Computed values

formula & symmetry & theory & result \\
\hline
rock-salt scandium monosulfide (ScS) & - & PET-OMAD-S (machine-learned potential) & orientation-averaged linear thermal expansion coefficient α$_{L}$(300 K) 10.52 ppm/°C; Grüneisen constant γ at 300 K 1.532; isobaric heat capacity C$_{p}$ at T = 300 K 45.00 J/(mol K); entropy at 298.15 K 49.54 J/(mol K) \\
BaGe(BO$_{3}$)$_{2}$ & R$\bar{3}$ & r²SCAN & S$_{vib}$ at 50 K 13 J/(mol K); S$_{vib}$ at 100 K 42 J/(mol K); S$_{vib}$ at 200 K 105 J/(mol K); S$_{vib}$ at 298 K 160 J/(mol K); S$_{vib}$ at 600 K 290 J/(mol K); S$_{vib}$ at 1000 K 404 J/(mol K) \\
Zr$_{6}$Co$_{2}$Ir & Immm & r²SCAN & energy above the convex hull 51 meV/atom; cohesive energy 5.98 eV atom⁻¹; density of states at the Fermi level 0.87 per eV per atom; unrenormalised electronic heat capacity coefficient 18.54 mJ/(mol K²); density ρ 8.34 g cm⁻³; formation energy with SOC -0.347 eV atom⁻¹ \\
NiAgIn$_{4}$ & P4/mmm & PBEsol+DMFT & electronic specific heat coefficient C$_{el}$/T 5.640 mJ/(mol K²) \\
Sr$_{3}$Au$_{3}$Al$_{2}$ & Cmcm & r²SCAN & energy above the convex hull 32 meV/atom; cohesive energy 3.54 eV atom⁻¹; density of states at the Fermi level 0.45 per eV per atom; unrenormalised electronic heat capacity coefficient 8.48 mJ/(mol K²); density ρ 7.31 g cm⁻³; formation energy with SOC -0.704 eV atom⁻¹ \\
TaFe$_{4}$Pd & F$\bar{4}$3m & r²SCAN & energy above the convex hull 57 meV/atom; cohesive energy 5.20 eV atom⁻¹; density of states at the Fermi level 0.33 per eV per atom; unrenormalised electronic heat capacity coefficient 4.68 mJ/(mol K²); density ρ 10.79 g cm⁻³; formation energy with SOC -0.080 eV atom⁻¹ \\
B2 FeCo & Pm$\bar{3}$m & r²SCAN & constant-volume heat capacity at 50 K 4.4 J/(mol K); constant-volume heat capacity at 100 K 21.6 J/(mol K); constant-volume heat capacity at 200 K 39.4 J/(mol K); constant-volume heat capacity at 298 K 44.8 J/(mol K); constant-volume heat capacity at 600 K 48.6 J/(mol K); constant-volume heat capacity at 1000 K 49.4 J/(mol K) \\
BaPdCuSb2 & P4/nmm & r²SCAN & energy above the convex hull 10 meV/atom; cohesive energy 3.74 eV atom⁻¹; density of states at the Fermi level 0.38 per eV per atom; unrenormalised electronic heat capacity coefficient 4.50 mJ/(mol K²); density ρ 7.57 g cm⁻³; formation energy with SOC -0.713 eV atom⁻¹ \\